Computed values

Q: What does r²SCAN give for CuAu-ordered AsGa2P in P-4m2?
A: The cell volume is 85.80 Å³, the number of atoms in the cell is 4 and the volume per atom is 21.45 Å³.

Task: estimate the r2SCAN+D4 result for Hf2PSe2 in R-3m.
Answer: conventional cell volume (hexagonal axes, Z = 3) 332.9 Å³

Q: What does MACE-MPA-0 (machine-learned potential) give for Sn2HfZrO6 in P4/mmm?
A: The cell volume V is 144.6 Å³ and the number of formula units Z is 1.

Task: estimate the PBEsol result for PbSiSn2 in P21/m.
Answer: cell volume V 257.2 Å³ and number of formula units Z 2

Q: What does r²SCAN give for CaGaPd4Zn2 in R-3m?
A: The unit cell volume (hexagonal axes) is 398.2 Å³ and the number of formula units Z is 3.

Q: What does PBEsol give for PtNi6Al in P4/mmm?
A: The unit cell volume (8 atoms) is 90.14 Å³ and the volume per atom is 11.27 Å³.

Task: estimate the r2SCAN0 result for Al3H3Mn2O14Si3 in P21/m.
Answer: volume of the conventional unit cell (Z = 2) 447.5 Å³

Q: What does r2SCAN+U give for Ga3MoO6 in Cm?
A: The unit cell volume (20 atoms) is 225.0 Å³.

Task: estimate the rigid-ion Morse (force field) result for CaO6Zn5 in P31m.
Answer: cell volume 150.3 Å³ and number of formula units Z 1

Q: What does MACE-MPA-0 (machine-learned potential) give for InO7ScSi2 in C2?
A: The volume of the unit cell (Z = 2) is 268.1 Å³.

Q: What does r²SCAN give for SnGeTe2 in R3m?
A: The conventional cell volume (hexagonal axes) is 395.5 Å³ and the number of atoms in the cell is 12.

Task: estimate the HSE06 result for AuRu2Sc3 in P4/mmm.
Answer: cell volume V 103.1 Å³ and number of atoms in the cell 6

Q: What does PET-OMat-S (machine-learned potential) give for AuCdCuZn in F-43m?
A: The unit cell volume (Z = 4) is 258.6 Å³ and the volume per atom is 16.17 Å³.

Task: estimate the r2SCAN+U result for Mo2O8RbV in P-3m1.
Answer: cell volume V 210.5 Å³, number of formula units Z 1 and volume per atom 17.54 Å³

Q: What does PBE give for Al2LaO6Ti in P3m1?
A: The unit cell volume is 108.6 Å³, the number of formula units Z is 1 and the volume per atom is 10.86 Å³.

Task: estimate the r²SCAN result for FeNi3 in I4/mmm.
Answer: volume of the conventional unit cell 86.72 Å³ and number of formula units Z 2

Q: What does PBEsol give for BaHfO6Ti2 in P4/mmm?
A: The unit cell volume (10 atoms) is 116.3 Å³ and the volume per atom is 11.63 Å³.

Task: estimate the r²SCAN result for Ba3Sr4In in P4/mmm.
Answer: conventional cell volume (8 atoms) 432.4 Å³

Task: estimate the r²SCAN result for CePd2Zn3 in P6/mmm.
Answer: volume of the conventional unit cell 106.3 Å³ and number of atoms in the cell 6

Task: estimate the r2SCAN+U result for Ca2O4V in I41/acd.
Answer: unit cell volume (Z = 8) 664.2 Å³

Q: What does r²SCAN give for CuBiF4 in Cmmm?
A: The unit cell volume (Z = 2) is 183.1 Å³ and the volume per atom is 15.26 Å³.

Task: estimate the r²SCAN result for AuPd2Sc in Pmmn.
Answer: unit cell volume (8 atoms) 131.9 Å³

Task: estimate the r²SCAN result for rock-salt tin telluride.
Answer: unit cell volume 258.5 Å³ and number of formula units Z 4

Task: estimate the PET-OMat-S (machine-learned potential) result for AuCuLa2 in Pm.
Answer: unit-cell volume (4 atoms) 106.5 Å³ and volume per atom 26.62 Å³